formula	symmetry	functional	result
Ba3In2WO9	P-3m1	LDA	calculated minimum direct energy gap 2.437 eV
GaSb2Ti5	I4/mcm	r²SCAN	ρ × λ (worst axis) 37.8 ×10⁻¹⁶ Ω m²